Calculated properties

PBEsol run on wurtzite HgTe finished: unit cell volume (4 atoms) = 142.6 Å³
EAM (force field) run on Ti4Mg3 [I4/mmm] finished: unit cell volume = 277.3 Å³, number of formula units Z = 2
r2SCAN run on Li3Sn3AsP2 [P31m] finished: unit cell volume (Z = 1) = 210.5 Å³
PBE run on NdFe12C6 [R-3m] finished: unit cell volume (hexagonal axes) = 542.6 Å³, number of formula units Z = 3
PBE run on SnSi4C2Ge3 [Cm] finished: unit cell volume = 348.3 Å³, number of formula units Z = 2
PET-OMAD-S (machine-learned potential) run on Ag2CdGeS3Te [Cm] finished: unit cell volume = 384.8 Å³, number of formula units Z = 2
r2SCAN run on Ta4Rh [I4/m] finished: unit cell volume (10 atoms) = 171.3 Å³
PBEsol run on ZnTe [P4_2/mnm] finished: unit cell volume = 234.5 Å³, number of atoms in the cell = 8, volume per atom = 29.31 Å³
SevenNet-0 (machine-learned potential) run on Zn2AlIn3O8 [R-3m] finished: unit cell volume (hexagonal axes) = 521.2 Å³, number of formula units Z = 3
LDA run on rock-salt TaC [Fm-3m] finished: unit cell volume (Z = 4) = 85.72 Å³
r2SCAN+rVV10 run on Cu2Se [Pnnm] finished: unit cell volume (Z = 4) = 196.2 Å³, volume per atom = 16.35 Å³
CAM-B3LYP+SOC run on CsLuTe2 [P6_3/mmc] finished: unit cell volume = 314.2 Å³, number of formula units Z = 2
r2SCAN+rVV10 run on Ba5GaI4 [I4/m] finished: unit cell volume (Z = 2) = 855.0 Å³
r2SCAN run on KAg2SbS4 [I-42m] finished: unit cell volume = 406.4 Å³, number of atoms in the cell = 16
PET-OMat-S (machine-learned potential) run on MgLaNi2Bi2 [P-3m1] finished: unit cell volume = 130.9 Å³, number of atoms in the cell = 6
B3LYP run on In3Al2P2As3 [R3m] finished: unit cell volume (hexagonal axes, 30 atoms) = 781.7 Å³